hexagonal HfB₂ (101̄1)/fcc Cu (111), fit 3 by r2SCAN+rVV10 -> work of separation W_sep 3.49 J m⁻², shortest distance across the interface 2.11 Å, contact potential difference (CPD) -0.560 eV
F-43m CdSe(110) on P-4m2 CdZnTe2(100) [zincblende (110)], fit 3 by r2SCAN+rVV10 -> ideal work of separation 0.30 J m⁻², minimum film–substrate interatomic distance 2.67 Å, interface dipole Δ 0.13 eV
I41/amd YSi2(001) on I4/mmm Hf3Te2(001) by r2SCAN+rVV10 -> work of separation W_sep 0.395 J m⁻², shortest distance across the interface 3.06 Å, contact potential difference (CPD) 0.462 eV
CdSb-type ZnAs (100)/orthorhombic GeAsSe (001) by r2SCAN+rVV10 -> work of separation W_sep 0.29 J m⁻², shortest distance across the interface 3.16 Å, interface dipole Δ 0.10 eV
palmierite-type Sr₃V₂O₈ (011̄2)/monoclinic Cu₂SnS₃ (010) by r2SCAN+rVV10 -> work of separation W_sep 0.97 J m⁻², shortest distance across the interface 2.07 Å, interface dipole Δ -1.98 eV
P213 PtAl(100) on Fm-3m ZrN(100) by r2SCAN+rVV10 -> work of separation W_sep 1.98 J m⁻², shortest distance across the interface 2.24 Å, contact potential difference (CPD) 2.40 eV
orthorhombic GeAsSe (001)/cubic Tm₂O₃ (110) by r2SCAN+rVV10 -> work of separation W_sep 0.433 J m⁻², shortest distance across the interface 2.82 Å, interface dipole Δ 0.345 eV
Cu (111) on top of Ti-terminated Ti₃AlC₂ (0001) by r2SCAN+rVV10 -> work of separation W_sep 4.20 J m⁻², adhesion energy W_ad (capped at twice the metal's surface energy) 3.71 J m⁻², Young's contact angle 0 °, metal–substrate distance 2.30 Å